Computed values

| Crystal | Symmetry | System | Theory | Remark | Substitution energy [eV] |
|---|---|---|---|---|---|
| MoSi2-type Au2Al | I4/mmm | Sn atom occupying an Al lattice site, 1/16 substitution | MS-B86bl | doubtful: it includes the strain energy of another functional's geometry | 1.32 |